Calculated properties

C3NbSi3Sn (space group Pm, #6); DFT-HSE06; mean atomic volume: 14 Å³/atom